Computed values

Compound  Symmetry  Functional  Mean phonon frequency (Bi) [cm-1]  Mean phonon frequency (Mn) [cm-1]  Mean phonon frequency (In) [cm-1]  Mean phonon frequency (S) [cm-1]
triclinic BiMnIn2S6  #2  r2SCAN  75  174  120  220